{"formula": "Sc3TiSn2N2", "sg": "P3m1", "xc": "DFT (r2SCAN)", "compression modulus [GPa]": 126}
{"formula": "Mn2TiSe4", "sg": "Cm", "case": "at 300 K", "xc": "DFT (r2SCAN)", "cubic anharmonic force as a percentage of the harmonic force at classical thermal displacements": 21, "percentage of the inverse lifetime of heat-carrying phonons due to four-phonon collisions": 7, "tunnelling contribution as a percentage of thermal conductivity": 15}